1. low-temperature Ni<sub>3</sub>Sn<sub>2</sub>: linear response in r2SCAN electron-phonon coupling λ 0.226
2. titanium mononitride (TiN) [P6<sub>3</sub>/mmc]: linear response in r2SCAN electron-phonon coupling λ 0.46